| compound | space group | system | functional | remark | result |
|---|---|---|---|---|---|
| high-pressure clinoenstatite (MgSiO3) | C2/c | +2% biaxial strain in the (100) plane | revTPSS | - | optical transition energy (median) 12.46 eV |
| ordered Sn0.5Ge0.125Si0.375 | No. 38 | - | DFT (LDA) | doubtful: it includes the strain energy of another functional's geometry | formation enthalpy 0.10 eV/atom |
| GeS5SeSn2 | No. 156 | - | MACE-MPA-0+D3(BJ) (machine-learned potential) | - | frequency of the lowest Γ-point optical mode (negative values denote imaginary frequencies) 18.86 cm-1 |
| Lu2Zr2O7/GaN insulator-semiconductor interface | - | - | dielectric-dependent PBE0 | a learned potential made the glass | calculated forbidden gap width of the dielectric 5.847 eV |
| Ca4H12Rh3 | No. 229 | - | DFT (r2SCAN) | - | electric field gradient Vzz at Ca 2.35 ×10²¹ V/m²; EFG asymmetry (Ca) 0.00; magnitude of the Ca quadrupole coupling constant 2.32 MHz; highest NQR transition frequency for Ca 0.497 MHz; electric field gradient Vzz at Rh -4.64 ×10²¹ V/m²; EFG asymmetry (Rh) 0.00 |
| PtTa2W | No. 123 | - | DFT-PBEsol | - | frequency of the lowest Γ-point optical mode (negative values denote imaginary frequencies) 45.89 cm-1 |
| AsCuIn2Se2 | No. 119 | (101) surface plane, terminated by Se over In | r2SCAN+rVV10 | - | work function 4.74 eV |
| TiW3 | No. 123 | neutral vacancy on the tungsten sublattice, in the tungsten-rich limit, 2e position at fractional coordinates 0, 0.5, 0.5 | DFT (r2SCAN) | - | defect formation enthalpy ΔHf 3.29 eV |
| güggenite (Cu2MgO3) | - | - | DFT (r2SCAN) | - | ΔE_hull 35 meV/atom; cohesive energy (E_coh) 4.47 eV/atom; mass per unit volume 5.54 g/cm3 |
| InN2Sc4Si | No. 187 | - | DFT (r2SCAN) | - | ε1 at 633 nm -1.4; ε2 at 633 nm 12 |
| Mo2Pt5Rh5 | No. 12 | - | DFT (r2SCAN) | - | average interband dielectric loss factor ε″ over the 800–2500 nm band 98 |
| KO3Rb5 | No. 10 | - | r2SCAN+rVV10 | - | formation enthalpy -1.13 eV/atom |
| BiK2Na | No. 194 | - | r2SCAN-L | doubtful: the gap is so narrow that the bands may be inverted | hole eff. mass (directional harmonic avg.) 0.626 mₑ |
| NbO4Ti | No. 109 | - | r2SCAN+U | - | ΔE_hull 0.0 meV/atom; mass per unit volume 4.97 g/cm3 |
| Al2CS | No. 166 | - | r2SCAN+rVV10 | - | formation enthalpy -0.73 eV/atom |
| Cd2H2O6S | No. 15 | magnesium substituting for cadmium, optimal growth conditions for forming the defect | r2SCAN with HSE06 band edges | - | formation energy with the Fermi level at midgap 0.12 eV |